DFT results

Y₃Au intermetallic [Cmcm]
functional: MACE-MPA-0 (machine-learned potential)
lowest optical phonon at the zone centre (negative if imaginary): 43.19 cm⁻¹

SrPb5Se6 [C2/m], at 1.5 GPa
functional: DFT (PBEsol)
lowest optical phonon at the zone centre (negative if imaginary): 47.76 cm⁻¹

Sr₂LuPO₆ [Fm-3m]
functional: r2SCAN meta-GGA
lowest optical phonon at the zone centre (negative if imaginary): 80.19 cm⁻¹
mean electronic relative permittivity: 3.817
long-wavelength refractive index (mean over directions): 1.954
birefringence (extraordinary less ordinary index): 0.000

CrAl4 [I4/m]
functional: HSE06 hybrid DFT
lowest optical phonon at the zone centre (negative if imaginary): 223.7 cm⁻¹

Sr2Ir2AlSi [P4mm], -1.5% biaxial strain in the (001) plane
functional: HSE12
lowest optical phonon at the zone centre (negative if imaginary): 102.2 cm⁻¹

Cs₃FBr₂ [P-3m1]
functional: DFT (PBEsol)
lowest optical phonon at the zone centre (negative if imaginary): 36.15 cm⁻¹
mean electronic relative permittivity: 2.672
long-wavelength refractive index (mean over directions): 1.635
birefringence (extraordinary less ordinary index): 0.022

Nb₄Ag intermetallic [I4/m]
functional: DFT (PBEsol)
lowest optical phonon at the zone centre (negative if imaginary): 118.2 cm⁻¹

MgTi₂Ir intermetallic [Fm-3m]
functional: PET-OMAD-S (machine-learned potential)
lowest optical phonon at the zone centre (negative if imaginary): 124.3 cm⁻¹

Pt₃Si₂ (platinum silicide) [R-3m]
functional: r2SCAN meta-GGA
lowest optical phonon at the zone centre (negative if imaginary): -111.3 cm⁻¹

Rb2InLaS4 [P2/m]
functional: r2SCAN meta-GGA
lowest optical phonon at the zone centre (negative if imaginary): 57.19 cm⁻¹
mean electronic relative permittivity: 4.845
long-wavelength refractive index (mean over directions): 2.201

Sn3N4 [Pnma], on the lattice of Zr3N4
functional: DFT (PBEsol)
lowest optical phonon at the zone centre (negative if imaginary): -70.50 cm⁻¹

InGeTe2 [R-3m]
functional: rev-vdW-DF2
lowest optical phonon at the zone centre (negative if imaginary): 52.43 cm⁻¹

CaSnSe₂ (calcium tin selenide) [P4/mmm]
functional: DFT (PBEsol)
lowest optical phonon at the zone centre (negative if imaginary): 54.59 cm⁻¹

BaAu intermetallic [P6₃/mmc]
functional: DFT (PBEsol)
lowest optical phonon at the zone centre (negative if imaginary): 49.98 cm⁻¹

InB4NAs4 [R3m], +1.2% biaxial strain in the (10-10) plane
functional: MACE-MPA-0 (machine-learned potential)
lowest optical phonon at the zone centre (negative if imaginary): 46.24 cm⁻¹

Ba₂TaSnO₆ (barium tantalum tin oxide) [P4/mmm]
functional: HSE06 hybrid DFT
lowest optical phonon at the zone centre (negative if imaginary): 71.50 cm⁻¹